## Ca3STe2 (P-3m1)
PBEsol results
lowest optical phonon at the zone centre (negative if imaginary): 76.06 cm⁻¹
mean linear thermal expansion coefficient at 300 K: 15.53 10⁻⁶/K
thermal expansion coefficient across the c axis at 300 K: 16.45 10⁻⁶/K
thermal expansion coefficient along the c axis at 300 K: 13.68 10⁻⁶/K
mean Grüneisen parameter at 300 K: 1.516
heat capacity at constant pressure at 300 K: 146.10 J/(mol K)

## EuAl2Ge2 (P-3m1)
r2SCAN results
energy above hull: 0.0 meV/atom
cohesive energy: 3.94 eV/atom
states at Fermi level: 0.27 per eV per atom
unenhanced Sommerfeld coefficient: 3.15 mJ/(mol K²)
density: 5.27 g/cm³

## alpha-FeSi2
r2SCAN results
specific heat at 300 K: 0.580 J/(g K)
electrons part of heat capacity: 0.6 J/(mol K)

## Fe5BGe2 (I4/mcm)
PBEsol+DMFT results
electronic heat capacity coefficient γ: 88.80 mJ/(mol K²)

## BaYbZn2Sn2 (P-3m1)
r2SCAN results
energy above hull: 2 meV/atom
cohesive energy: 2.87 eV/atom
states at Fermi level: 0.32 per eV per atom
unenhanced Sommerfeld coefficient: 4.56 mJ/(mol K²)
density: 6.96 g/cm³
formation energy with spin-orbit coupling: -0.622 eV/atom

## non-crystalline InGeSe (atomic ratio In:Ge:Se = 6:5:89)
r2SCAN+rVV10 results
remark: a learned potential made the glass
vibrational entropy at 300 K: 5.29 k_B per atom
zero-point energy: 24.5 meV/atom

## Sc8Ni2Au (C2/m)
r2SCAN results
energy above hull: 97 meV/atom
cohesive energy: 4.37 eV/atom
states at Fermi level: 0.77 per eV per atom
unenhanced Sommerfeld coefficient: 19.9 mJ/(mol K²)
density: 4.89 g/cm³
formation energy with spin-orbit coupling: -0.293 eV/atom

## Ni4GaB (Immm)
r2SCAN results
energy above hull: 60 meV/atom
cohesive energy: 4.88 eV/atom
states at Fermi level: 0.58 per eV per atom
unenhanced Sommerfeld coefficient: 8.16 mJ/(mol K²)
density: 8.53 g/cm³

## FeCo3Al4 (P4/mmm)
r2SCAN results
vibrational entropy (50 K): 4.0 J/(mol K)
vibrational entropy (100 K): 29.6 J/(mol K)
vibrational entropy (200 K): 104.8 J/(mol K)
vibrational entropy (298 K): 168.0 J/(mol K)
vibrational entropy (600 K): 296.0 J/(mol K)
vibrational entropy (1000 K): 396.0 J/(mol K)

## PdPt2F9 (C2)
r2SCAN results
vibrational entropy (50 K): 42 J/(mol K)
vibrational entropy (100 K): 110 J/(mol K)
vibrational entropy (200 K): 232 J/(mol K)
vibrational entropy (298 K): 325 J/(mol K)
vibrational entropy (600 K): 515 J/(mol K)
vibrational entropy (1000 K): 664 J/(mol K)

## AgMn3Cr8S16 (R3m)
r2SCAN results
energy above hull: 0.0 meV/atom
cohesive energy: 4.16 eV/atom
states at Fermi level: 0.26 per eV per atom
unenhanced Sommerfeld coefficient: 17.1 mJ/(mol K²)
density: 3.84 g/cm³

## MnSiO3 (P2_1/c)
r2SCAN+U results
isochoric heat capacity (50 K): 12.0 J/(mol K)
isochoric heat capacity (100 K): 34.0 J/(mol K)
isochoric heat capacity (200 K): 66.0 J/(mol K)
isochoric heat capacity (298 K): 85.0 J/(mol K)
isochoric heat capacity (600 K): 110.0 J/(mol K)
isochoric heat capacity (1000 K): 119.0 J/(mol K)
expt.: MnSiO3 (P-1): heat capacity = 20.66 cal/(mol K) (298 K, crystalline)